Q: What does r²SCAN+rVV10 give for Al₅Ga₂P₄Sb₃ (space group R3m, No. 160) ((11-20) in-plane biaxial strain of +1.5%)?
A: The atomic volume is 24 Å^3/atom.

Task: estimate the DFT (r2SCAN) result for PPdS (space group Pbcn, No. 60).
Answer: net magnetic moment μ 0.0 μ_B/atom